{"formula": "Cs4Au2(CN)Cl", "sg": "R3m, no. 160", "xc": "r2SCAN+rVV10", "unit cell volume (hexagonal axes, Z = 3) [Å³]": 874.3, "volume per atom [Å³]": 32.38}
{"formula": "RhPtGe", "sg": "Pnma", "xc": "r²SCAN", "conventional cell volume [Å³]": 175.8, "number of atoms in the cell": 12}
{"formula": "SiP2S6", "sg": "R3, no. 146", "xc": "r2SCAN+rVV10", "unit cell volume (hexagonal axes, Z = 3) [Å³]": 554.3}
{"formula": "Hf3ZrS2", "sg": "P-3m1", "xc": "r²SCAN", "unit-cell volume (12 atoms) [Å³]": 234.7}
{"formula": "Ca2IrSn2", "sg": "C2/m, no. 12", "xc": "r²SCAN", "unit cell volume [Å³]": 508.6, "number of formula units Z": 4}
{"formula": "LaPd2Cu", "sg": "I4/mmm", "xc": "r²SCAN", "cell volume V (Z = 2) [Å³]": 148.8}
{"formula": "ZrV2Ge2", "sg": "P4/mbm, no. 127", "xc": "PET-OMat-S (machine-learned potential)", "cell volume V (Z = 2) [Å³]": 160.0}
{"formula": "SnSi2Ge3", "sg": "P3m1, no. 156", "xc": "PBEsol", "cell volume [Å³]": 141.3, "number of atoms in the cell": 6, "volume per atom [Å³]": 23.55}
{"formula": "SnGeCO", "sg": "P3m1, no. 156", "xc": "r²SCAN", "unit cell volume [Å³]": 61.66, "number of atoms in the cell": 4}
{"formula": "Mg2HgZnS4", "sg": "R3m, no. 160", "xc": "HSE06", "cell volume (hexagonal axes) [Å³]": 546.3, "number of formula units Z": 3, "volume per atom [Å³]": 22.76}
{"formula": "TlF3", "sg": "R-3c, no. 167", "xc": "r²SCAN", "cell volume V (hexagonal axes, Z = 6) [Å³]": 376.6}
{"formula": "BaN2", "sg": "C2/c, no. 15", "xc": "PET-OMat-S (machine-learned potential)", "unit cell volume [Å³]": 232.2, "number of atoms in the cell": 12}